Q: What does HSE06 give for SrGe7P12 (R-3)?
A: The high-frequency dielectric constant ε_∞ is 10.8, the index of refraction is 3.29, the n_max − n_min is 0.259, the optical reflectivity at photon energies below E_g is 0.285 and the clamped-ion polarisability is 78.5 Å³ per formula unit.

Task: estimate the r²SCANh result for ZnWN2 (P63mc).
Answer: high-frequency dielectric constant ε_∞ 11.20, lowest zone-centre optical mode frequency 49 cm-1 and highest optical phonon frequency for q → 0 including the nonanalytic term 896 cm-1